DFT results

GaAl5N3As3 (P3m1) by PBEsol => conventional cell volume (Z = 1) 191.2 Å³, volume per atom 15.93 Å³